When Tl₂SiCl₆ (P3̄m1, trigonal) is calculated with r2SCAN+rVV10, the unit-cell volume (9 atoms) is 221.9 Å³ and the volume per atom is 24.66 Å³. When Ge₃HS₅Cl (P1, triclinic) is calculated with r2SCAN+D4, the unit-cell volume is 256.8 Å³, the number of atoms in the cell is 10 and the volume per atom is 25.68 Å³. When Sc₆Te₂S (C2/m, monoclinic) is calculated with r2SCAN, the unit-cell volume is 397.4 Å³ and the number of atoms in the cell is 18. We ran r2SCAN+rVV10 on Cs₂ZrI₄Cl₂ (C2/m, monoclinic) and found that its unit-cell volume (18 atoms) is 703.8 Å³. We ran PBEsol on Pb2AuI7 (P-1) and found that its unit-cell volume (Z = 1) is 378.9 Å³. We ran r2SCAN+rVV10 on Sr₈Bi₄OF₂ (I4/mmm, tetragonal) and found that its unit-cell volume is 887.7 Å³, its number of atoms in the cell is 30 and its volume per atom is 29.59 Å³. When Cs3MoO3Cl3 (R3) is calculated with r2SCAN, the unit-cell volume (hexagonal axes) is 848.9 Å³, the number of atoms in the cell is 30 and the volume per atom is 28.30 Å³. We ran r2SCAN on potassium pentafluoroantimonate(III) (Cmcm, orthorhombic) and found that its unit-cell volume (Z = 4) is 541.1 Å³.